Compound, System, Functional, Remark, (2+/0) charge transition level above the VBM [eV], (2+/0) charge transition level below the CBM [eV]
olivine-type calcium orthogermanate, native calcium interstitial, r2SCAN with HSE06 band edges, further charges may be stable, 4.13, 1.33